## Sr4SiP4 (P-43n, no. 218)
r²SCAN+rVV10 shifted to the HSE06 gap results
direct absorption at 589 nm: 1.7 per μm
efficiency of an ideal solar cell 0.5 μm thick by direct absorption: 20.4 %

## half-Heusler TbNiSb
r²SCAN shifted to the HSE06 gap results
direct absorption at 589 nm: 46 per μm
efficiency of an ideal solar cell 0.5 μm thick by direct absorption: 4.9 %

## LiGaRh4O8 (F-43m, no. 216)
r²SCAN shifted to the HSE06 gap results
direct absorption at 589 nm: 0.00 per μm
efficiency of an ideal solar cell 0.5 μm thick by direct absorption: 7.0 %

## Pa6NCl15 (Im-3m, no. 229)
r²SCAN+rVV10 shifted to the HSE06 gap results
direct absorption at 589 nm: 20 per μm
efficiency of an ideal solar cell 0.5 μm thick by direct absorption: 24.9 %

## Fr2KRuF6 (Fm-3m, no. 225)
r²SCAN shifted to the HSE06 gap results
direct absorption at 589 nm: 0.00 per μm
efficiency of an ideal solar cell 0.5 μm thick by direct absorption: 0.1 %

## Ir3Si7 (Im-3m)
r²SCAN shifted to the HSE06 gap results
direct absorption at 589 nm: 17 per μm
efficiency of an ideal solar cell 0.5 μm thick by direct absorption: 21.9 %

## Na3AsS4 (I-43m, no. 217)
r²SCAN shifted to the HSE06 gap results
direct absorption at 589 nm: 0.00 per μm
efficiency of an ideal solar cell 0.5 μm thick by direct absorption: 1.2 %

## Ca2HgSn (Fm-3m, no. 225)
r²SCAN shifted to the HSE06 gap results
direct absorption at 589 nm: 81 per μm
efficiency of an ideal solar cell 0.5 μm thick by direct absorption: 3.1 %

## Rb2IBr3 (P42/nmc, no. 137)
r²SCAN+rVV10 shifted to the HSE06 gap results
direct absorption at 589 nm: 0.00 per μm
efficiency of an ideal solar cell 0.5 μm thick by direct absorption: 17.5 %

## ZnV4S8 (F-43m, no. 216)
r²SCAN shifted to the HSE06 gap results
direct absorption at 589 nm: 31 per μm
efficiency of an ideal solar cell 0.5 μm thick by direct absorption: 29.4 %